Calculated properties

crystal & symmetry & theory & result \\
\hline
Y2Ni3PtGa2 & P3m1, #156 & r²SCAN & E above hull 76 meV per atom; cohesion energy 4.89 eV/atom; D(EF) 0.53 per eV per atom; bare electronic specific heat coefficient γ 10.00 mJ/(mol K²); theoretical density 8.42 g/cm^3; formation energy E_f calculated with spin–orbit coupling (SOC) -0.686 eV/atom \\
La2AlSe & Cmcm, #63 & r2SCAN+rVV10 & E above hull 47 meV per atom; cohesion energy 5.05 eV/atom; D(EF) 0.59 per eV per atom; bare electronic specific heat coefficient γ 5.60 mJ/(mol K²); theoretical density 5.45 g/cm^3 \\
Mg6Ga5Sn & Cmmm, #65 & r²SCAN & E above hull 74 meV per atom; cohesion energy 2.42 eV/atom; D(EF) 0.34 per eV per atom; bare electronic specific heat coefficient γ 9.5 mJ/(mol K²); theoretical density 4.40 g/cm^3; formation energy E_f calculated with spin–orbit coupling (SOC) -0.114 eV/atom \\
Ti8Zn2C3N3 & P-3m1, #164 & r²SCAN & E above hull 62 meV per atom; cohesion energy 6.03 eV/atom; D(EF) 0.37 per eV per atom; bare electronic specific heat coefficient γ 13.9 mJ/(mol K²); theoretical density 5.30 g/cm^3 \\
Fe3IrPt6 & P21/m, #11 & r²SCAN & E above hull 85 meV per atom; cohesion energy 5.72 eV/atom; D(EF) 0.72 per eV per atom; bare electronic specific heat coefficient γ 16.9 mJ/(mol K²); theoretical density 17.57 g/cm^3; formation energy E_f calculated with spin–orbit coupling (SOC) -0.185 eV/atom \\
Sr3Au2P4 & C2/m & r²SCAN & E above hull 111 meV per atom; cohesion energy 3.77 eV/atom; D(EF) 0.35 per eV per atom; bare electronic specific heat coefficient γ 7.38 mJ/(mol K²); theoretical density 6.37 g/cm^3; formation energy E_f calculated with spin–orbit coupling (SOC) -0.917 eV/atom \\
Hf3SiC & Cmcm, #63 & r²SCAN & E above hull 40 meV per atom; cohesion energy 7.14 eV/atom; D(EF) 0.47 per eV per atom; bare electronic specific heat coefficient γ 5.60 mJ/(mol K²); theoretical density 11.65 g/cm^3; formation energy E_f calculated with spin–orbit coupling (SOC) -0.873 eV/atom \\
Ti4Ir7Sn6 & Im-3m & r²SCAN & E above hull 288 meV per atom; cohesion energy 5.53 eV/atom; D(EF) 0.36 per eV per atom; bare electronic specific heat coefficient γ 14.6 mJ/(mol K²); theoretical density 12.49 g/cm^3; formation energy E_f calculated with spin–orbit coupling (SOC) -0.325 eV/atom \\
Ti4RhIn3 & P4/mmm & r²SCAN & E above hull 33 meV per atom; cohesion energy 4.31 eV/atom; D(EF) 0.81 per eV per atom; bare electronic specific heat coefficient γ 15.20 mJ/(mol K²); theoretical density 7.37 g/cm^3 \\
BaMn2Ge2 & I4/mmm, #139 & r²SCAN & E above hull 0.0 meV per atom; cohesion energy 3.74 eV/atom; D(EF) 0.18 per eV per atom; bare electronic specific heat coefficient γ 2.10 mJ/(mol K²); theoretical density 5.94 g/cm^3 \\
Mg3PtIn3Ge2 & P-62m, #189 & r²SCAN & E above hull 70 meV per atom; cohesion energy 3.17 eV/atom; D(EF) 0.15 per eV per atom; bare electronic specific heat coefficient γ 3.15 mJ/(mol K²); theoretical density 6.80 g/cm^3; formation energy E_f calculated with spin–orbit coupling (SOC) -0.307 eV/atom \\
ZrFe5Al7 & Imm2, #44 & r²SCAN & E above hull 0.0 meV per atom; cohesion energy 4.53 eV/atom; D(EF) 0.42 per eV per atom; bare electronic specific heat coefficient γ 12.9 mJ/(mol K²); theoretical density 5.10 g/cm^3 \\
Mg3Co2Ga & Fd-3m, #227 & r²SCAN & E above hull 52 meV per atom; cohesion energy 2.97 eV/atom; D(EF) 0.40 per eV per atom; bare electronic specific heat coefficient γ 5.58 mJ/(mol K²); theoretical density 4.53 g/cm^3 \\
BaY4Zn5 & P4/mmm & r²SCAN & E above hull 44 meV per atom; cohesion energy 2.91 eV/atom; D(EF) 0.83 per eV per atom; bare electronic specific heat coefficient γ 19.6 mJ/(mol K²); theoretical density 5.59 g/cm^3 \\
LaPd6Te2 & I4mm, #107 & r²SCAN & E above hull 95 meV per atom; cohesion energy 4.21 eV/atom; D(EF) 0.40 per eV per atom; bare electronic specific heat coefficient γ 8.46 mJ/(mol K²); theoretical density 9.35 g/cm^3; formation energy E_f calculated with spin–orbit coupling (SOC) -0.532 eV/atom \\
Hf3Ti2Sb3 & P63/mcm & r²SCAN & E above hull 29 meV per atom; cohesion energy 5.08 eV/atom; D(EF) 0.80 per eV per atom; bare electronic specific heat coefficient γ 15.12 mJ/(mol K²); theoretical density 10.25 g/cm^3; formation energy E_f calculated with spin–orbit coupling (SOC) -0.572 eV/atom \\
La7Ag & Fm-3m, #225 & r²SCAN & E above hull 79 meV per atom; cohesion energy 3.79 eV/atom; D(EF) 1.19 per eV per atom; bare electronic specific heat coefficient γ 22.48 mJ/(mol K²); theoretical density 6.68 g/cm^3 \\
Sr2Cu4GaGe3 & P-4m2 & r²SCAN & E above hull 45 meV per atom; cohesion energy 3.73 eV/atom; D(EF) 0.40 per eV per atom; bare electronic specific heat coefficient γ 9.4 mJ/(mol K²); theoretical density 6.49 g/cm^3 \\
NiPd6In & P4/mmm, #123 & r²SCAN & E above hull 57 meV per atom; cohesion energy 4.17 eV/atom; D(EF) 1.00 per eV per atom; bare electronic specific heat coefficient γ 18.80 mJ/(mol K²); theoretical density 11.21 g/cm^3 \\
Ra2MgPaO6 & Fm-3m & r²SCAN & E above hull 35 meV per atom; cohesion energy 5.91 eV/atom; D(EF) 0.70 per eV per atom; bare electronic specific heat coefficient γ 16.6 mJ/(mol K²); theoretical density 8.50 g/cm^3; formation energy E_f calculated with spin–orbit coupling (SOC) -3.138 eV/atom \\
Y12Mn5C15 & P-62m & r²SCAN & E above hull 0.0 meV per atom; cohesion energy 6.06 eV/atom; D(EF) 0.32 per eV per atom; bare electronic specific heat coefficient γ 24.3 mJ/(mol K²); theoretical density 5.23 g/cm^3 \\
SrRh2Ga3 & Cmcm, #63 & r²SCAN & E above hull 0.0 meV per atom; cohesion energy 4.27 eV/atom; D(EF) 0.36 per eV per atom; bare electronic specific heat coefficient γ 5.10 mJ/(mol K²); theoretical density 7.46 g/cm^3 \\
MgAg12In3 & P4/mmm, #123 & r²SCAN & E above hull 9 meV per atom; cohesion energy 2.77 eV/atom; D(EF) 0.28 per eV per atom; bare electronic specific heat coefficient γ 10.7 mJ/(mol K²); theoretical density 9.52 g/cm^3 \\
CuAgAuZn & F-43m, #216 & r²SCAN & E above hull 40 meV per atom; cohesion energy 3.00 eV/atom; D(EF) 0.27 per eV per atom; bare electronic specific heat coefficient γ 2.52 mJ/(mol K²); theoretical density 12.07 g/cm^3; formation energy E_f calculated with spin–orbit coupling (SOC) -0.094 eV/atom \\
ScHfRuRh & P4mm, #99 & r²SCAN & E above hull 33 meV per atom; cohesion energy 6.47 eV/atom; D(EF) 0.28 per eV per atom; bare electronic specific heat coefficient γ 2.64 mJ/(mol K²); theoretical density 10.58 g/cm^3; formation energy E_f calculated with spin–orbit coupling (SOC) -0.939 eV/atom \\
Mn2Co2RhIrAl2 & P-4m2, #115 & r²SCAN & E above hull 74 meV per atom; cohesion energy 5.03 eV/atom; D(EF) 0.46 per eV per atom; bare electronic specific heat coefficient γ 8.80 mJ/(mol K²); theoretical density 9.47 g/cm^3; formation energy E_f calculated with spin–orbit coupling (SOC) -0.571 eV/atom \\
HfGaAl & Cmmm & r²SCAN & E above hull 51 meV per atom; cohesion energy 4.73 eV/atom; D(EF) 0.27 per eV per atom; bare electronic specific heat coefficient γ 1.92 mJ/(mol K²); theoretical density 8.85 g/cm^3; formation energy E_f calculated with spin–orbit coupling (SOC) -0.464 eV/atom \\
Sc2IrPd & P4/mmm, #123 & r²SCAN & E above hull 17 meV per atom; cohesion energy 5.84 eV/atom; D(EF) 0.47 per eV per atom; bare electronic specific heat coefficient γ 4.40 mJ/(mol K²); theoretical density 9.38 g/cm^3; formation energy E_f calculated with spin–orbit coupling (SOC) -1.013 eV/atom \\
La8CoRh2Cu & P2/m, #10 & r²SCAN & E above hull 90 meV per atom; cohesion energy 4.52 eV/atom; D(EF) 0.92 per eV per atom; bare electronic specific heat coefficient γ 26.0 mJ/(mol K²); theoretical density 6.35 g/cm^3 \\
NbW14Mo & Cmmm, #65 & r²SCAN & E above hull 4 meV per atom; cohesion energy 7.74 eV/atom; D(EF) 0.34 per eV per atom; bare electronic specific heat coefficient γ 12.8 mJ/(mol K²); theoretical density 17.93 g/cm^3; formation energy E_f calculated with spin–orbit coupling (SOC) -0.017 eV/atom \\
YPu3N4 & Cmmm, #65 & r²SCAN & E above hull 0.0 meV per atom; cohesion energy 5.80 eV/atom; D(EF) 0.45 per eV per atom; bare electronic specific heat coefficient γ 8.56 mJ/(mol K²); theoretical density 12.04 g/cm^3; formation energy E_f calculated with spin–orbit coupling (SOC) -1.693 eV/atom \\
LaNiIn & P-62m, #189 & r²SCAN & E above hull 41 meV per atom; cohesion energy 4.16 eV/atom; D(EF) 0.94 per eV per atom; bare electronic specific heat coefficient γ 6.60 mJ/(mol K²); theoretical density 7.74 g/cm^3 \\